In4Rh2Ti5 (#55) by DFT-r2SCAN -> E_hull 0.0 meV/atom, cohesive energy (E_coh) 4.48 eV per atom, DOS(EF) 0.48 per eV per atom, Sommerfeld parameter γ from the bare DOS at EF 12.4 mJ/(mol K²), calculated density 7.67 g/cc
CrNi9Sn2 (P4/mmm) by DFT-r2SCAN -> E_hull 25 meV/atom, cohesive energy (E_coh) 4.39 eV per atom, DOS(EF) 0.67 per eV per atom, Sommerfeld parameter γ from the bare DOS at EF 19.0 mJ/(mol K²), calculated density 9.43 g/cc, ΔEf with SOC -0.064 eV per atom
Sr4AgAu3 (Pmm2) by DFT-r2SCAN -> E_hull 2 meV/atom, cohesive energy (E_coh) 3.23 eV per atom, DOS(EF) 0.62 per eV per atom, Sommerfeld parameter γ from the bare DOS at EF 11.60 mJ/(mol K²), calculated density 7.27 g/cc, ΔEf with SOC -0.688 eV per atom
SnAl5Sr2Ba3 (#187) by DFT-r2SCAN -> E_hull 16 meV/atom, cohesive energy (E_coh) 3.24 eV per atom, DOS(EF) 0.32 per eV per atom, Sommerfeld parameter γ from the bare DOS at EF 8.1 mJ/(mol K²), calculated density 4.07 g/cc, ΔEf with SOC -0.427 eV per atom
Pd9Sc5Si7 (#174) by DFT-r2SCAN -> E_hull 0.0 meV/atom, cohesive energy (E_coh) 5.22 eV per atom, DOS(EF) 0.29 per eV per atom, Sommerfeld parameter γ from the bare DOS at EF 14.3 mJ/(mol K²), calculated density 6.86 g/cc
Co10HfSc (#47) by DFT-r2SCAN -> E_hull 68 meV/atom, cohesive energy (E_coh) 4.89 eV per atom, DOS(EF) 0.86 per eV per atom, Sommerfeld parameter γ from the bare DOS at EF 24.2 mJ/(mol K²), calculated density 8.75 g/cc, ΔEf with SOC -0.086 eV per atom
Ir3CaP2 (#12) by DFT-r2SCAN -> E_hull 46 meV/atom, cohesive energy (E_coh) 5.85 eV per atom, DOS(EF) 0.30 per eV per atom, Sommerfeld parameter γ from the bare DOS at EF 4.26 mJ/(mol K²), calculated density 11.99 g/cc, ΔEf with SOC -0.787 eV per atom
Zn3Ag2Pd (#123) by DFT-r2SCAN -> E_hull 37 meV/atom, cohesive energy (E_coh) 2.59 eV per atom, DOS(EF) 0.29 per eV per atom, Sommerfeld parameter γ from the bare DOS at EF 4.08 mJ/(mol K²), calculated density 9.55 g/cc